ZrPtSb2Br2 [Pm] by rVV10 → unit cell volume (6 atoms) 163.3 Å³, volume per atom 27.21 Å³
In2Ga2P3As [Cmm2] by r2SCAN → unit cell volume (16 atoms) 376.0 Å³
InCu2Sb [P-6m2] by r²SCAN+rVV10 → unit cell volume 73.56 Å³, number of formula units Z 1
CoRhNi2Cu3 [P2_1/m] by PET-OMat-S (machine-learned potential) → unit cell volume 164.7 Å³, number of atoms in the cell 14, volume per atom 11.77 Å³
Sr3Al2N4 [C2/c] by r2SCAN → unit cell volume (36 atoms) 548.3 Å³, volume per atom 15.23 Å³
Mg2BC2 [I4/mmm] by r2SCAN → unit cell volume (Z = 2) 115.2 Å³
HfZr2Ni3Al3 [Amm2] by PBEsol → unit cell volume (Z = 2) 278.2 Å³
Cd2RuF8 [C2/m] by r2SCAN → unit cell volume 308.0 Å³, number of atoms in the cell 22